| Compound | Space group | Theory | Remark | Magnetic moment [μ_B/atom] |
|---|---|---|---|---|
| EuBaO₂ | R-3m | r²SCAN | the magnetic order is undecided | 0.00 |
| Mn4Sb2Se | P42/nmc | r2SCAN+rVV10 | - | 0.00 |
| Rb2Ni3Te4 | Fmmm | r²SCAN | - | 0.00 |
| Tl₂Ho₃ | P4/mbm | PBE | 4f moments left out | 0.00 |
| InAu₃Sb₂ | P-62m | r2SCAN+rVV10 | - | 0.00 |
| Cu₄BaSe₃ | Cmcm | r²SCAN | - | 0.00 |
| TcRe₃ | P6₃/mmc | r²SCAN | - | 0.00 |
| ScBiK₂O₄ | C2/m | r²SCAN | - | 0.00 |
| Tl2CdSnS4 | Pmma | r²SCAN | - | 0.00 |
| AuI2Br | P-1 | r2SCAN+rVV10 | - | 0.00 |
| Sr2CrSbO6 | Fm-3m | r2SCAN+U | - | 0.00 |
| Ir₂GdB₂ | Fddd | PBE | - | 0.00 |
| AlMn₃TlO₈ | R-3m | r²SCAN | the magnetic order is undecided | 0.00 |
| Ba2CuSi | P63/mmc | r²SCAN | - | 0.00 |
| Ni₂Sr | P4/nmm | PBE | - | 0.00 |
| Ta₃CN | P3m1 | r²SCAN | - | 0.00 |
| MnNaKI₄ | P-4 | r²SCAN | - | 0.00 |
| Ta3Cu2Si2 | I4/mmm | PBE | - | 0.00 |
| Hg2Nb4O5 | P4/mmm | r²SCAN | - | 0.00 |
| Ga₄Cu₃Ge | I4/mcm | r²SCAN | - | 0.00 |
| ZnCdSi₂Sb₄ | I-4 | r2SCAN+rVV10 | - | 0.00 |
| AlNaSeS | Pna2₁ | r²SCAN | - | 0.00 |
| Co₃LiS₈ | R-3 | r²SCAN | - | 0.17 |
| PtBa₃O | Pnma | r2SCAN+rVV10 | - | 0.00 |